Computed values

Formula, Space group, Functional, Current-weighted carrier mean free path ℓ (300 K) [nm], Conductivity spin polarization (σ_maj − σ_min)/(σ_maj + σ_min) [%]
Y2Fe17C3, R-3m, DFT-PBEsol, 2.8, 82